Simulation summary

According to r2SCAN+rVV10, Rb2YPuSe4 (space group P2/m) has a m<sub>h</sub>* (∥ b) of 0.31 m_0, a hole mass 7° off the a-axis of 1.2 m_0 and a hole eff. mass (7° from ab-plane normal) of 6.2 m_0.
At the r2SCAN+rVV10 level, MgBrCl (space group C2/m, no. 12) shows a m<sub>h</sub>* (∥ b) of 0.78 m_0, a m<sub>h</sub> at 18° to the (100) plane normal of 1.9 m_0 and a m* of holes at 18° from the c-axis of 10 m_0.
According to DFT-r2SCAN, KCuF4 (space group P21/c) has a m<sub>h</sub>* (∥ b) of 0.96 m_0, a c-axis hole mass m<sub>h</sub>,c of 5.4 m_0 and a m<sub>h</sub>* (⊥ bc plane) of 48 m_0.
According to r2SCAN+rVV10, C2H8AuClN4S2 (space group C2/c) has a c-axis hole mass m<sub>h</sub>,c of 0.36 m_0, a m<sub>h</sub>* (∥ b) of 7.9 m_0 and a m<sub>h</sub>* (⊥ bc plane) of 18 m_0.
At the r2SCAN+rVV10 level, CuRe2O8·4H2O (space group P-1) shows a hole effective mass along a direction 17° from [111] of 12 m_0 and a hole effective mass along a direction 10° from [10−1] of 47 m_0.
At the DFT-r2SCAN level, CuLi<sub>2</sub>NaH<sub>4</sub> (space group I-42m, no. 121) shows an effective mass of holes in the a–b plane of 1.4 m_0 and a c-axis hole mass m<sub>h</sub>,c of 0.71 m_0.
According to r2SCAN+rVV10, Sc<sub>3</sub>SBr<sub>4</sub>Cl<sub>3</sub> (space group P3m1, no. 156) has an effective mass of holes in the a–b plane of 2.6 m_0 and a c-axis hole mass m<sub>h</sub>,c of 6.5 m_0.
At the DFT-r2SCAN level, orthorhombic VInO<sub>4</sub> shows a hole effective mass along the a axis of 1.4 m_0, a m<sub>h</sub>* (∥ b) of 2.2 m_0 and a c-axis hole mass m<sub>h</sub>,c of 2.3 m_0.